TiPt2Zn2 (C2/m), (001) surface, 4.4 Å film / PBEsol+DMFT / γ_el: 10.380 mJ/(mol K²)
ReCoS₄ (Cmmm) / PBEsol+DMFT / γ_el: 14.712 mJ/(mol K²)
Al₃Co₆MoHf₂ (P4/mmm) / PBEsol+DMFT / γ_el: 50.12 mJ/(mol K²)
Co2C (Pnnm) / PBEsol+DMFT / γ_el: 9.255 mJ/(mol K²)
Ni₂Co₂Ru (100) surface (C2/m), t_film = 3.6 Å / PBEsol+DMFT / γ_el: 87.35 mJ/(mol K²)
FeTi2Ga2 (P4/mbm) / PBEsol+DMFT / γ_el: 19.610 mJ/(mol K²)
AlVZr₂N₂ (Imm2) / PBEsol+DMFT / γ_el: 14.508 mJ/(mol K²)
CuCN2 (Cmcm), sheet, 2 layers / PBEsol+DMFT / γ_el: 2.196 mJ/(mol K²)
Pt₃PdLa₄Si₄ (C2) / PBEsol+DMFT / γ_el: 19.91 mJ/(mol K²)
IrRh2 (I41/amd), (001) surface, 11.4 Å film / PBEsol+DMFT / γ_el: 9.273 mJ/(mol K²)
Ni₅As (C2/m) / PBEsol+DMFT / γ_el: 23.976 mJ/(mol K²)
NbBSe (R3̄m) / PBEsol+DMFT / γ_el: 1.779 mJ/(mol K²)
Al₄AgCo₃ (P3m1), using the Co₃CuAl₄ cell parameters / PBEsol+DMFT / γ_el: 45.896 mJ/(mol K²)
Co3Al2 (P4/mmm) / PBEsol+DMFT / γ_el: 34.990 mJ/(mol K²)
Ni₂TmP₂ (100) surface (I4/mmm), t_film = 3.8 Å / PBEsol+DMFT / γ_el: 6.095 mJ/(mol K²)
Sc5Co4In (P4/mmm) / PBEsol+DMFT / γ_el: 27.51 mJ/(mol K²)